DFT results

[HSE06] O12 Rb2 U3 Zr1 in R-3m: theoretical minimum direct band gap = 3.78 eV, bandgap calculated with spin–orbit coupling (SOC) = 3.21 eV, theoretical Eg^dir (with SOC) = 3.27 eV
[HSE06] Fe4 Nb2 O9 in Cc: theoretical minimum direct band gap = 2.48 eV